First-principles data

Q: What does r²SCAN give for La$_{5}$Rh$_{2}$Pd$_{2}$ intermetallic [Cmce, #64]?
A: The states at the Fermi level per eV per atom of its element (La 5d) is 0.60, the states at the Fermi level per eV per atom of its element (La 4f) is 0.061, the states at the Fermi level per eV per atom of its element (Rh 4d) is 0.12 and the states at the Fermi level per eV per atom of its element (Pd 4d) is 0.077.

Q: What does r²SCAN give for Hf2Zr4C3Sb3 [C2/c]?
A: The states at the Fermi level per eV per atom of its element (Hf 5d) is 0.49, the states at the Fermi level per eV per atom of its element (Zr 4d) is 0.57, the states at the Fermi level per eV per atom of its element (C 2p) is 0.094, the states at the Fermi level per eV per atom of its element (Sb 5s) is 0.023 and the states at the Fermi level per eV per atom of its element (Sb 5p) is 0.56.

Q: What does r²SCAN give for Ca2Ni2GaC [Immm]?
A: The states at the Fermi level per eV per atom of its element (Ca 3d) is 0.19, the states at the Fermi level per eV per atom of its element (Ni 3d) is 0.49, the states at the Fermi level per eV per atom of its element (Ga 4s) is 0.019, the states at the Fermi level per eV per atom of its element (Ga 4p) is 0.38 and the states at the Fermi level per eV per atom of its element (C 2p) is 0.45.

Q: What does r²SCAN+rVV10 give for RuIrBi$_{6}$ intermetallic [C2/m, #12]?
A: The states at the Fermi level per eV per atom of its element (Ru 4d) is 1.36, the states at the Fermi level per eV per atom of its element (Ir 5d) is 0.45, the states at the Fermi level per eV per atom of its element (Bi 6s) is 0.024 and the states at the Fermi level per eV per atom of its element (Bi 6p) is 0.82.

Task: estimate the r²SCAN result for SrY3Co [Pm-3m].
Answer: states at the Fermi level per eV per atom of its element (Sr 4d) 1.04, states at the Fermi level per eV per atom of its element (Y 4d) 0.96 and states at the Fermi level per eV per atom of its element (Co 3d) 0.23

Task: estimate the r²SCAN result for PdCu2Au [P4/mmm].
Answer: states at the Fermi level per eV per atom of its element (Pd 4d) 0.17, states at the Fermi level per eV per atom of its element (Cu 3d) 0.12 and states at the Fermi level per eV per atom of its element (Au 5d) 0.065

Task: estimate the r²SCAN result for Co$_{2}$CaGeN [Cmcm, #63].
Answer: states at the Fermi level per eV per atom of its element (Ca 3d) 0.13, states at the Fermi level per eV per atom of its element (Co 3d) 0.54, states at the Fermi level per eV per atom of its element (Ge 4s) 0.025, states at the Fermi level per eV per atom of its element (Ge 4p) 0.11 and states at the Fermi level per eV per atom of its element (N 2p) 0.18

Q: What does r²SCAN+rVV10 give for SrCa2ZnN [P4/mmm]?
A: The states at the Fermi level per eV per atom of its element (Sr 4d) is 0.041, the states at the Fermi level per eV per atom of its element (Ca 3d) is 0.054, the states at the Fermi level per eV per atom of its element (Zn 3d) is 0.00 and the states at the Fermi level per eV per atom of its element (N 2p) is 0.020.

Task: estimate the r²SCAN result for ordered Zr$_{0.25}$Ti$_{0.75}$As [P3m1, #156].
Answer: states at the Fermi level per eV per atom of its element (Zr 4d) 0.56, states at the Fermi level per eV per atom of its element (Ti 3d) 0.89, states at the Fermi level per eV per atom of its element (As 4s) 0.003 and states at the Fermi level per eV per atom of its element (As 4p) 0.038

Q: What does r²SCAN give for CaNi$_{2}$Si (calcium nickel silicide) [R$\bar{3}$m, #166]?
A: The states at the Fermi level per eV per atom of its element (Ca 3d) is 0.24, the states at the Fermi level per eV per atom of its element (Ni 3d) is 0.50 and the states at the Fermi level per eV per atom of its element (Si 3p) is 0.42.

Task: estimate the r²SCAN+rVV10 result for Ba6SbTe2I3 [C2/m].
Answer: states at the Fermi level per eV per atom of its element (Ba 5d) 0.68, states at the Fermi level per eV per atom of its element (Sb 5s) 0.001, states at the Fermi level per eV per atom of its element (Sb 5p) 0.055, states at the Fermi level per eV per atom of its element (Te 5s) 0.001, states at the Fermi level per eV per atom of its element (Te 5p) 0.033 and states at the Fermi level per eV per atom of its element (I 5p) 0.031

Task: estimate the r²SCAN result for Ba$_{3}$PtGa$_{3}$ intermetallic [C2/m, #12].
Answer: states at the Fermi level per eV per atom of its element (Ba 5d) 0.38, states at the Fermi level per eV per atom of its element (Pt 5d) 0.20, states at the Fermi level per eV per atom of its element (Ga 4s) 0.020 and states at the Fermi level per eV per atom of its element (Ga 4p) 0.51

Q: What does r²SCAN give for GdIrGe [Pnma]?
A: The states at the Fermi level per eV per atom of its element (Gd 5d) is 0.41, the states at the Fermi level per eV per atom of its element (Gd 4f) is 0.029, the states at the Fermi level per eV per atom of its element (Ir 5d) is 0.36, the states at the Fermi level per eV per atom of its element (Ge 4s) is 0.031 and the states at the Fermi level per eV per atom of its element (Ge 4p) is 0.25.

Q: What does r²SCAN give for Y$_{8}$SiP$_{3}$Se$_{4}$ [R$\bar{3}$m, #166]?
A: The states at the Fermi level per eV per atom of its element (Y 4d) is 0.51, the states at the Fermi level per eV per atom of its element (Si 3p) is 0.11, the states at the Fermi level per eV per atom of its element (P 3p) is 0.065 and the states at the Fermi level per eV per atom of its element (Se 4p) is 0.072.

Task: estimate the r²SCAN result for ScFeB2 [Pnma].
Answer: states at the Fermi level per eV per atom of its element (Sc 3d) 0.12, states at the Fermi level per eV per atom of its element (Fe 3d) 0.48 and states at the Fermi level per eV per atom of its element (B 2p) 0.039

Task: estimate the r²SCAN result for NiPt$_{12}$Cu$_{6}$ intermetallic [R$\bar{3}$, #148].
Answer: states at the Fermi level per eV per atom of its element (Ni 3d) 1.91, states at the Fermi level per eV per atom of its element (Pt 5d) 0.79 and states at the Fermi level per eV per atom of its element (Cu 3d) 0.23

Q: What does r²SCAN give for Ta$_{3}$Cr$_{3}$C (tantalum chromium carbide) [Fd$\bar{3}$m, #227]?
A: The states at the Fermi level per eV per atom of its element (Ta 5d) is 0.10, the states at the Fermi level per eV per atom of its element (Cr 3d) is 0.18 and the states at the Fermi level per eV per atom of its element (C 2p) is 0.019.

Task: estimate the r²SCAN result for ScTiAl$_{2}$ intermetallic [P4/mmm, #123].
Answer: states at the Fermi level per eV per atom of its element (Sc 3d) 1.01, states at the Fermi level per eV per atom of its element (Ti 3d) 1.42 and states at the Fermi level per eV per atom of its element (Al 3p) 0.22

Q: What does r²SCAN give for ordered CaMg$_{0.5}$Zn$_{1.5}$Si$_{2}$ [P$\bar{4}$m2, #115]?
A: The states at the Fermi level per eV per atom of its element (Ca 3d) is 0.13, the states at the Fermi level per eV per atom of its element (Zn 3d) is 0.014 and the states at the Fermi level per eV per atom of its element (Si 3p) is 0.32.

Q: What does r²SCAN give for SrMg2Zn2Ge2 [R-3m]?
A: The states at the Fermi level per eV per atom of its element (Sr 4d) is 0.38, the states at the Fermi level per eV per atom of its element (Zn 3d) is 0.007, the states at the Fermi level per eV per atom of its element (Ge 4s) is 0.019 and the states at the Fermi level per eV per atom of its element (Ge 4p) is 0.16.

Task: estimate the r²SCAN result for Ca$_{2}$Pd$_{3}$AuSb$_{4}$ (calcium palladium gold antimonide) [P$\bar{4}$m2, #115].
Answer: states at the Fermi level per eV per atom of its element (Ca 3d) 0.18, states at the Fermi level per eV per atom of its element (Pd 4d) 0.22, states at the Fermi level per eV per atom of its element (Au 5d) 0.11, states at the Fermi level per eV per atom of its element (Sb 5s) 0.040 and states at the Fermi level per eV per atom of its element (Sb 5p) 0.39

Task: estimate the r²SCAN result for SrCu$_{4}$Bi intermetallic [F$\bar{4}$3m, #216].
Answer: states at the Fermi level per eV per atom of its element (Sr 4d) 0.14, states at the Fermi level per eV per atom of its element (Cu 3d) 0.046, states at the Fermi level per eV per atom of its element (Bi 6s) 0.080 and states at the Fermi level per eV per atom of its element (Bi 6p) 0.37

Task: estimate the r²SCAN result for Hf$_{2}$Ta$_{5}$Fe$_{6}$ intermetallic [R$\bar{3}$m, #166].
Answer: states at the Fermi level per eV per atom of its element (Hf 5d) 0.55, states at the Fermi level per eV per atom of its element (Ta 5d) 0.76 and states at the Fermi level per eV per atom of its element (Fe 3d) 0.64

Q: What does r²SCAN give for AuCu3-type Al$_{3}$Pu?
A: The states at the Fermi level per eV per atom of its element (Pu 6d) is 0.40, the states at the Fermi level per eV per atom of its element (Pu 5f) is 2.14 and the states at the Fermi level per eV per atom of its element (Al 3p) is 0.19.

Q: What does r²SCAN give for YNiGe$_{3}$ (yttrium nickel germanide) [I4mm, #107]?
A: The states at the Fermi level per eV per atom of its element (Y 4d) is 0.20, the states at the Fermi level per eV per atom of its element (Ni 3d) is 0.19, the states at the Fermi level per eV per atom of its element (Ge 4s) is 0.039 and the states at the Fermi level per eV per atom of its element (Ge 4p) is 0.14.

Task: estimate the r²SCAN result for Hf$_{5}$VSb$_{2}$ (hafnium vanadium antimonide) [I4/mcm, #140].
Answer: states at the Fermi level per eV per atom of its element (Hf 5d) 0.88, states at the Fermi level per eV per atom of its element (V 3d) 0.89, states at the Fermi level per eV per atom of its element (Sb 5s) 0.016 and states at the Fermi level per eV per atom of its element (Sb 5p) 0.12

Q: What does r²SCAN give for CsMo6Se7 [R-3]?
A: The states at the Fermi level per eV per atom of its element (Mo 4d) is 0.53 and the states at the Fermi level per eV per atom of its element (Se 4p) is 0.28.

Q: What does r²SCAN give for Sc$_{2}$CoCu intermetallic [Fm$\bar{3}$m, #225]?
A: The states at the Fermi level per eV per atom of its element (Sc 3d) is 0.53, the states at the Fermi level per eV per atom of its element (Co 3d) is 0.30 and the states at the Fermi level per eV per atom of its element (Cu 3d) is 0.12.

Task: estimate the r²SCAN result for CaPd$_{3}$Ga$_{2}$ intermetallic [P6/mmm, #191].
Answer: states at the Fermi level per eV per atom of its element (Ca 3d) 0.11, states at the Fermi level per eV per atom of its element (Pd 4d) 0.11, states at the Fermi level per eV per atom of its element (Ga 4s) 0.030 and states at the Fermi level per eV per atom of its element (Ga 4p) 0.29

Task: estimate the r²SCAN result for CaAuAl$_{4}$ intermetallic [Cmcm, #63].
Answer: states at the Fermi level per eV per atom of its element (Ca 3d) 0.27, states at the Fermi level per eV per atom of its element (Au 5d) 0.046 and states at the Fermi level per eV per atom of its element (Al 3p) 0.20

Task: estimate the r²SCAN result for Ba$_{3}$Pd$_{3}$Cu intermetallic [C2/m, #12].
Answer: states at the Fermi level per eV per atom of its element (Ba 5d) 0.37, states at the Fermi level per eV per atom of its element (Pd 4d) 0.087 and states at the Fermi level per eV per atom of its element (Cu 3d) 0.072

Task: estimate the r²SCAN result for Ca$_{5}$Ag$_{4}$Ga intermetallic [P4/mmm, #123].
Answer: states at the Fermi level per eV per atom of its element (Ca 3d) 0.62, states at the Fermi level per eV per atom of its element (Ag 4d) 0.027, states at the Fermi level per eV per atom of its element (Ga 4s) 0.035 and states at the Fermi level per eV per atom of its element (Ga 4p) 0.59